Calculations on Pt5Ag4 in I4/mmm with SevenNet-0 (machine-learned potential) yield a volume of the unit cell of 294.5 Å³, a number of atoms in the cell of 18 and a volume per atom of 16.36 Å³.

Calculations on CaCdS₂ in #216 with r²SCAN yield a volume of the unit cell (64 atoms) of 1800 Å³.